Simulation summary

## rhombohedral calcium tantalum nitride CaTaN<sub>2</sub> [R-3m]
rev-vdW-DF2 results
density of states within about 0.2 eV of the Fermi level: 0.335 states/eV per atom
mean Fermi velocity: 5.729 10⁵ m/s

## tetragonal NbPdNO [P4/nmm]
LDA (VWN) results
density of states within about 0.2 eV of the Fermi level: 0.556 states/eV per atom

## HfNbC2 [Pmmn]
r²SCAN results
density of states within about 0.2 eV of the Fermi level: 0.292 states/eV per atom

## L12-ordered CrPt<sub>3</sub>, biaxially strained by +3% in the (110) plane, cell otherwise fixed
r²SCAN results
density of states within about 0.2 eV of the Fermi level: 1.290 states/eV per atom
mean Fermi velocity: 3.227 10⁵ m/s
spin polarisation near the Fermi level: 49.19 %
largest spin moment on one atom: 3.031 μB
experiment: unstrained CrPt3 (Pm-3m): ordered moment 2.22 μB (for Cr, 300 K, ordered alloy)

## Mn2FePtPd2 [P4mm]
r2SCAN+rVV10 results
remark: not the ground state
density of states within about 0.2 eV of the Fermi level: 0.483 states/eV per atom
spin polarisation near the Fermi level: -52.20 %
largest spin moment on one atom: 4.106 μB

## ReGe [P213], on the lattice of ReSi
r2SCAN+SOC results
density of states within about 0.2 eV of the Fermi level: 0.643 states/eV per atom

## cubic RhPd<sub>7</sub> intermetallic [Fm-3m]
HSE06 results
density of states within about 0.2 eV of the Fermi level: 0.996 states/eV per atom

## tetragonal SrMg<sub>2</sub>Rh<sub>2</sub> intermetallic [P4/mbm], (1 0 0) face, film thickness 11.6 Å
HISS results
density of states within about 0.2 eV of the Fermi level: 0.341 states/eV per atom

## BaNi2P2 [I4/mmm]
GGA-PBEsol results
density of states within about 0.2 eV of the Fermi level: 0.727 states/eV per atom

## orthorhombic Ag<sub>7</sub>In intermetallic [Pmmm]
vdW-DF3-opt2 results
density of states within about 0.2 eV of the Fermi level: 0.263 states/eV per atom

## AgCu4Sn [F-43m]
GGA-PBEsol results
density of states within about 0.2 eV of the Fermi level: 0.387 states/eV per atom
Drude plasma energy (mean over directions): 6.709 eV
resistivity times mean free path, ρλ (mean over directions): 9.385 10⁻¹⁶ Ω m²

## hexagonal GdH<sub>3</sub> (gadolinium trihydride) [P6<sub>3</sub>/mmc], biaxially strained by +1% in the (0001) plane
PBEsol+SOC results
density of states within about 0.2 eV of the Fermi level: 0.039 states/eV per atom
largest spin moment on one atom: 6.758 μB
largest orbital moment on one atom, in size: 0.016 μB

## Rh2ZnAl [Fm-3m]
GGA-PBEsol results
density of states within about 0.2 eV of the Fermi level: 0.281 states/eV per atom
mean Fermi velocity: 7.713 10⁵ m/s

## rhombohedral GeSi<sub>7</sub>C<sub>2</sub> [R3m], biaxially strained by -3% in the (0001) plane
optB88-vdW results
density of states within about 0.2 eV of the Fermi level: 0.170 states/eV per atom

## Zr5In [Cmmm], (010) surface, 13.6 Å film
r²SCAN results
density of states within about 0.2 eV of the Fermi level: 1.399 states/eV per atom

## orthorhombic NbRu intermetallic [Cmcm]
LDA results
density of states within about 0.2 eV of the Fermi level: 0.767 states/eV per atom
mean Fermi velocity: 4.027 10⁵ m/s

## TiMoPdSi3 [Amm2]
GGA-PBEsol results
density of states within about 0.2 eV of the Fermi level: 0.629 states/eV per atom

## orthorhombic Sr<sub>2</sub>AuAl intermetallic [Amm2]
rev-vdW-DF2 results
density of states within about 0.2 eV of the Fermi level: 0.841 states/eV per atom
mean Fermi velocity: 3.662 10⁵ m/s

## SrAuZn3 [I4mm], (100) surface, 8.5 Å film
GGA-PBEsol results
density of states within about 0.2 eV of the Fermi level: 0.543 states/eV per atom

## rhombohedral nickel nitride Ni<sub>3</sub>N<sub>2</sub> [R-3c], lattice parameters set to Cr<sub>3</sub>N<sub>2</sub> values
GGA-PBEsol results
density of states within about 0.2 eV of the Fermi level: 1.140 states/eV per atom

## trigonal Pt<sub>2</sub>In<sub>3</sub> intermetallic [P-3m1], uniaxially strained by -4.5% along [0001]
GGA-PBEsol results
density of states within about 0.2 eV of the Fermi level: 0.231 states/eV per atom
uniaxial stress, positive in tension: -8.870 GPa

## orthorhombic Ni<sub>2</sub>MoGe<sub>2</sub>Si<sub>4</sub> [C222]
mBEEF results
density of states within about 0.2 eV of the Fermi level: 0.536 states/eV per atom

## orthorhombic LaYPtCu intermetallic [Amm2]
r2SCAN+SOC results
density of states within about 0.2 eV of the Fermi level: 0.724 states/eV per atom
mean Fermi velocity: 3.979 10⁵ m/s

## cubic CaMgAgY intermetallic [F-43m]
r²SCAN results
density of states within about 0.2 eV of the Fermi level: 0.741 states/eV per atom
mean Fermi velocity: 4.523 10⁵ m/s

## tetragonal HfNbO4 [I-4m2]
GGA-PBEsol results
density of states within about 0.2 eV of the Fermi level: 0.805 states/eV per atom

## Ti2NbN3 [Immm], -3% biaxial strain in the (010) plane, other dimensions held
optB88-vdW results
density of states within about 0.2 eV of the Fermi level: 0.418 states/eV per atom
energy relative to the unstrained cell: 46.90 meV/atom
mean in-plane stress, positive in tension: -27.09 GPa

## MgNi4P2 [R-3m], (11-20) surface, 7.5 Å film
HSE06 results
density of states within about 0.2 eV of the Fermi level: 0.431 states/eV per atom

## tetragonal cobalt zirconium silicide Co<sub>2</sub>ZrSi<sub>2</sub> [I4/mmm], -3% strain along [100], no Poisson relaxation
HSE06 results
density of states within about 0.2 eV of the Fermi level: 0.279 states/eV per atom

## hexagonal zirconium lead cadmium carbide Zr<sub>4</sub>PbCdC<sub>2</sub> [P-6m2]
r²SCAN results
density of states within about 0.2 eV of the Fermi level: 0.419 states/eV per atom

## orthorhombic Zr<sub>3</sub>HfCN<sub>3</sub> [Amm2], lattice parameters set to Zr<sub>3</sub>NbCN<sub>3</sub> values
GGA-PBEsol results
density of states within about 0.2 eV of the Fermi level: 0.269 states/eV per atom

## Ti2MnIr2CuGa2 [P-4m2]
HISS results
density of states within about 0.2 eV of the Fermi level: 0.232 states/eV per atom

## hexagonal ytterbium copper germanide YbCuGe [P6<sub>3</sub>/mmc]
LDA (VWN) results
density of states within about 0.2 eV of the Fermi level: 1.540 states/eV per atom